## tetragonal NaPVO4 [I-4, no. 82]
PBEsol results
enthalpy of formation: -1.99 eV atom⁻¹

## hexagonal MgZrSe2 [P6_3/mmc, no. 194]
PBEsol results
enthalpy of formation: -1.30 eV atom⁻¹

## cubic ScZrFe4 [F-43m, no. 216]
r2SCAN results
enthalpy of formation: -0.21 eV atom⁻¹

## ZrTa2Si2 [P4/mbm]
PBEsol results
enthalpy of formation: -0.71 eV atom⁻¹

## monoclinic TlGa5I6 [C2/m, no. 12]
r2SCAN+rVV10 results
enthalpy of formation: -0.34 eV atom⁻¹

## Ti8VGe2 [C2/m]
r2SCAN results
enthalpy of formation: -0.27 eV atom⁻¹

## tetragonal KCsLiVTe4 [I-4, no. 82]
r2SCAN+SOC results
enthalpy of formation: -0.83 eV atom⁻¹

## monoclinic ZnPSeS2 [C2/m, no. 12]
r2SCAN+rVV10 results
enthalpy of formation: -0.48 eV atom⁻¹

## monoclinic gallium(III) selenide
revTPSS results
enthalpy of formation: -0.59 eV atom⁻¹
experiment: Ga2Se3 (phase not stated): formation enthalpy -405.85 kJ/mol, or -0.84127 eV/atom (298 K)

## rhombohedral Ag6SeCl12 [R-3, no. 148]
r2SCAN+rVV10 results
enthalpy of formation: -0.58 eV atom⁻¹

## tetragonal Hf3Rh2Pt [P4/mmm, no. 123]
rev-vdW-DF2 results
enthalpy of formation: -0.89 eV atom⁻¹

## K2PdSe2 [Cmc21]
MACE-MPA-0 (machine-learned potential) results
enthalpy of formation: -0.90 eV atom⁻¹

## cubic K2Ba2Te3 [I2_13, no. 199]
r2SCAN+rVV10 results
enthalpy of formation: -1.69 eV atom⁻¹

## rhombohedral MgIn(BO3)2 [R-3, no. 148]
r2SCAN results
enthalpy of formation: -2.31 eV atom⁻¹

## MgPb4Se5 [R3m]
r2SCAN results
enthalpy of formation: -0.66 eV atom⁻¹

## triclinic Rb2SnTe2S [P-1, no. 2]
r2SCAN+rVV10 results
enthalpy of formation: -0.92 eV atom⁻¹